Computed values

r²SCAN+rVV10 run on K₂PmDyS₄ (P2/m, monoclinic) (remark: 4f levels left out) finished: calculated Eg (direct) = 2.55 eV
DFT-PBEsol run on In₂AgSn₂ (P3m1, trigonal) finished: enthalpy of formation = 0.04 eV per atom
DFT-r2SCAN run on MnCoB (Fmmm) finished: volumetric mass density = 7.58 g/cm^3, decomposition energy ΔEd (compound minus competing phases) = 152 meV per atom, E_coh per atom = 4.94 eV per atom, density of states at the Fermi energy = 0.35 per eV per atom
r²SCAN+rVV10 run on CsYbSe2 (P63/mmc), at 300 K finished: ω at 50% κph accumulation (100 nm grains) = 46 1/cm, ω at 90% κph accumulation (100 nm grains) = 80 1/cm